Crystal; Space group; System; experiment; Functional; Remark; Result
Mo3Ag; Pm-3m; -; -; EAM (force field); -; lowest optical phonon at the zone centre (negative if imaginary) 130.8 cm⁻¹
BeMoO4; I-4; -; -; SevenNet-0 (machine-learned potential); -; lowest optical phonon at the zone centre (negative if imaginary) 18.62 cm⁻¹
Ti2InB; P63/mmc; -; -; MACE-MPA-0 (machine-learned potential); -; lowest optical phonon at the zone centre (negative if imaginary) 59.60 cm⁻¹
hawleyite (CdS); -; under biaxial strain of +3% in the (001) plane; -; DFT (PBEsol); -; lowest optical phonon at the zone centre (negative if imaginary) 218.5 cm⁻¹
AlB2-type VB2; P6/mmm; -; -; PET-OMAD-S (machine-learned potential); -; lowest optical phonon at the zone centre (negative if imaginary) 460.6 cm⁻¹
AuSn3; #221; -; -; DFT (PBEsol); -; lowest optical phonon at the zone centre (negative if imaginary) 14.52 cm⁻¹
TaW2; Fmmm; +1.5% biaxial strain in the (001) plane, other dimensions held; -; r2SCAN meta-GGA; -; lowest optical phonon at the zone centre (negative if imaginary) 120.1 cm⁻¹
rhombohedral YOF; R-3m; at 10 GPa; -; SevenNet-0 (machine-learned potential); -; lowest optical phonon at the zone centre (negative if imaginary) 135.3 cm⁻¹
Hf2Pd; #139; under biaxial strain of +1% in the (001) plane; -; DFT (PBEsol); -; "lowest optical phonon at the zone centre (negative if imaginary) 114.7 cm⁻¹; resistivity from phonons at 300 K (in the basal plane) 14.67 μΩ cm; resistivity from phonons at 300 K (along c) 16.56 μΩ cm; electron-phonon coupling constant λ 0.315; electrons' mean free path at 300 K 8.897 nm"
ScHO2; Cmc21; at 4 GPa; -; CHGNet 0.3.0+D3(BJ) (machine-learned potential); -; lowest optical phonon at the zone centre (negative if imaginary) 137.5 cm⁻¹
MgZnO2; P-4m2; +1.5% shear strain between [100] and [001]; -; DFT (PBE); -; "lowest optical phonon at the zone centre (negative if imaginary) 180.8 cm⁻¹; mean electronic relative permittivity 3.772"
zinc blende AlP; -; under biaxial strain of +0.8% in the (110) plane; -; DFT-LDA; -; lowest optical phonon at the zone centre (negative if imaginary) 436.4 cm⁻¹
wurtzite SiC; -; under biaxial strain of -1.5% in the (10-10) plane; "unstrained SiC (6H, P63mc): thermal conductivity = 273 W/(m K) (single crystal, along c, 300 K, semi-insulating); unstrained SiC (phase not stated): thermal conductivity = 4.9 W/(cm K) (approximate); unstrained SiC (α, P63mc): thermal conductivity = 490 W/(m K) (in the basal plane)"; PET-OMat-S+D3(BJ) (machine-learned potential); -; "lowest optical phonon at the zone centre (negative if imaginary) 250.5 cm⁻¹; mean lattice thermal conductivity at 300 K 629.9 W/(m K); lattice thermal conductivity across the c axis at 300 K 661.0 W/(m K); lattice thermal conductivity along the c axis at 300 K 567.6 W/(m K); mean lattice thermal conductivity at 300 K with a single isotope of each element 719.7 W/(m K)"
AlBNAs; R3m; -; -; DFT (PBEsol); -; "lowest optical phonon at the zone centre (negative if imaginary) 151.3 cm⁻¹; mean lattice thermal conductivity at 300 K 139.5 W/(m K); lattice thermal conductivity across the c axis at 300 K 162.9 W/(m K); lattice thermal conductivity along the c axis at 300 K 92.86 W/(m K); mean lattice thermal conductivity at 300 K with a single isotope of each element 140.8 W/(m K)"
CdI2-type SnSe2; -; +2.25% uniaxial deformation along [11-20]; -; revPBE+D3(BJ); -; lowest optical phonon at the zone centre (negative if imaginary) 136.2 cm⁻¹
hexagonal close-packed Y; -; -; resistivity = 72 μΩ cm (hexagonal, in the basal plane), electron–phonon coupling constant = 0.3 (α); r2SCAN meta-GGA; -; "lowest optical phonon at the zone centre (negative if imaginary) 84.88 cm⁻¹; resistivity from phonons at 300 K (in the basal plane) 90.29 μΩ cm; electron-phonon coupling constant λ 0.717; electrons' mean free path at 300 K 1.965 nm"
ordered Mg0.5Zn0.5Cl2; #65; -; -; SevenNet-0 (machine-learned potential); -; lowest optical phonon at the zone centre (negative if imaginary) 28.46 cm⁻¹
MgHg2S3; #119; -; -; DFT (PBEsol); -; "lowest optical phonon at the zone centre (negative if imaginary) 25.58 cm⁻¹; mean lattice thermal conductivity at 300 K 1.572 W/(m K); lattice thermal conductivity across the c axis at 300 K 1.948 W/(m K); mean lattice thermal conductivity at 300 K with a single isotope of each element 1.588 W/(m K)"
fluorite-type CoSi2; #225; -; -; MACE-MPA-0 (machine-learned potential); -; lowest optical phonon at the zone centre (negative if imaginary) 314.4 cm⁻¹
ZrSiO4; F-43m; at 5 GPa; -; DFT (PBE); -; lowest optical phonon at the zone centre (negative if imaginary) -116.5 cm⁻¹
NiCuAl; #107; -; -; PET-OMat-S (machine-learned potential); -; lowest optical phonon at the zone centre (negative if imaginary) 194.4 cm⁻¹
VFe2Cd; Fm-3m; -; -; DFT (PBEsol); doubtful; lowest optical phonon at the zone centre (negative if imaginary) 179.0 cm⁻¹
tetragonal WSi2; #139; under biaxial strain of -3.6% in the (001) plane; -; DFT (PBE); -; lowest optical phonon at the zone centre (negative if imaginary) 297.1 cm⁻¹
AlHfCN; #160; -; -; DFT (PBEsol); -; lowest optical phonon at the zone centre (negative if imaginary) 154.4 cm⁻¹
ordered AlP0.5As0.5; #156; under biaxial strain of +2.4% in the (11-20) plane; -; DFT (PBEsol); -; "lowest optical phonon at the zone centre (negative if imaginary) 87.24 cm⁻¹; mean lattice thermal conductivity at 300 K 42.72 W/(m K); lattice thermal conductivity across the c axis at 300 K 47.82 W/(m K); lattice thermal conductivity along the c axis at 300 K 32.51 W/(m K); mean lattice thermal conductivity at 300 K with a single isotope of each element 42.72 W/(m K)"
BeTe; F-43m; +1.2% biaxial strain in the (110) plane; -; DFT (PBEsol); -; "lowest optical phonon at the zone centre (negative if imaginary) 456.2 cm⁻¹; mean lattice thermal conductivity at 300 K 77.03 W/(m K); mean lattice thermal conductivity at 300 K with a single isotope of each element 153.2 W/(m K)"
half-Heusler MgCuSb; -; -; -; DFT-LDA; -; lowest optical phonon at the zone centre (negative if imaginary) 171.8 cm⁻¹
HfZrNb2N4; #119; -; -; PET-MAD-S 1.6 (machine-learned potential); -; lowest optical phonon at the zone centre (negative if imaginary) -152.5 cm⁻¹
ordered Ga0.5Sc0.5N; #160; -; -; CHGNet 0.3.0 (machine-learned potential); -; lowest optical phonon at the zone centre (negative if imaginary) 100.2 cm⁻¹
AlBPSb; #156; -; -; MACE-MPA-0 (machine-learned potential); -; lowest optical phonon at the zone centre (negative if imaginary) 100.9 cm⁻¹
wurtzite ZnO; -; -; -; WC; -; lowest optical phonon at the zone centre (negative if imaginary) 53.97 cm⁻¹
HfSnC2; P-4m2; -; -; AM05; -; lowest optical phonon at the zone centre (negative if imaginary) 119.5 cm⁻¹